HSE06 gives Pt2SeS (space group #81) a volume of the unit cell of 293.6 Å³, a number of formula units Z of 4 and a volume per atom of 18.35 Å³.

r²SCAN+rVV10 predicts that LuSc2Tc (space group #123) has a unit-cell volume of 87.64 Å³ and a number of atoms in the cell of 4.

SevenNet-0 (machine-learned potential) predicts that PbLaAlO4 (space group I4mm) has a volume of the unit cell (Z = 2) of 185.6 Å³.

HSEsol gives PtPdAuGa (space group #99) a cell volume (Z = 1) of 59.63 Å³.

PBEsol predicts that In3N2 (space group #156) has a unit cell volume of 267.1 Å³, a number of atoms in the cell of 15 and a volume per atom of 17.81 Å³.

PET-OMat-S (machine-learned potential) gives Rb2AsPSe6 (space group Imm2) a cell volume of 693.2 Å³ and a number of formula units Z of 2.

r²SCAN+rVV10 gives PaO2F (space group Cmcm) a unit cell volume of 235.0 Å³, a number of formula units Z of 4 and a volume per atom of 14.69 Å³.

MACE-MPA-0+D3(BJ) (machine-learned potential) gives ordered CsCuS0.5Se0.5 (space group #38) a cell volume of 406.5 Å³ and a number of atoms in the cell of 12.

PET-OMat-S (machine-learned potential) predicts that Lu2RhNi (space group #123) has a unit cell volume (Z = 1) of 73.49 Å³.

HSE06 predicts that Rh2CoAl4 (space group #166) has a unit-cell volume (hexagonal axes) of 293.5 Å³ and a number of atoms in the cell of 21.

EAM (force field) gives TaFe2 (space group P63/mmc) a unit-cell volume (Z = 4) of 156.4 Å³ and a volume per atom of 13.03 Å³.

PBE gives CuMnSb (space group #119) a volume of the conventional unit cell (6 atoms) of 113.1 Å³.